[r²SCAN+U] WTeO6 in Imma: cell volume = 521.9 Å³, number of formula units Z = 4
[GGA-PBE] RuMn in Cmmm (remark: not the ground state): cell volume V (Z = 2) = 54.15 Å³
[r²SCAN] La2Mn2O5N in C2: conventional cell volume = 231.8 Å³, number of atoms in the cell = 20
[GGA-PBE] SrZnO2 in I-42d: unit-cell volume (16 atoms) = 238.2 Å³
[rev-vdW-DF2] SrScAg2Ga2 in P-3m1: volume of the conventional unit cell = 131.4 Å³, number of formula units Z = 1
[SevenNet-l3i5 (machine-learned potential)] LiBaBiCl6 in P312: conventional cell volume = 277.9 Å³, number of atoms in the cell = 9
[CHGNet 0.3.0 (machine-learned potential)] BaSrTi2O6 in Fm-3m: unit-cell volume = 508.1 Å³, number of atoms in the cell = 40
[r²SCAN+D3(BJ)] β-MoSi2: conventional cell volume (9 atoms) = 117.9 Å³, volume per atom = 13.10 Å³
[r²SCAN] AgPbBiF8 in I-4: volume of the unit cell (Z = 2) = 343.6 Å³
[BLYP+D4] SiO2 in I41/amd: unit-cell volume (12 atoms) = 103.8 Å³
[GGA-PBEsol] Ti2CoAl5 in P4/mmm: unit cell volume (Z = 1) = 116.2 Å³
[r²SCAN] Cu2SnS4 in R-3m: cell volume (hexagonal axes) = 405.7 Å³, number of atoms in the cell = 21, volume per atom = 19.32 Å³
[r²SCAN+rVV10] GeC4F3 in P1: unit cell volume (16 atoms) = 183.0 Å³
[GGA-PBEsol] Hg3BiI3 in Pm: cell volume V (7 atoms) = 271.5 Å³
[r²SCAN] Mg4La2AuAg in Amm2: unit cell volume = 399.9 Å³, number of atoms in the cell = 16, volume per atom = 25.00 Å³
[HSE06+D3] Bi2OS2 in P4/nmm: unit cell volume (10 atoms) = 215.5 Å³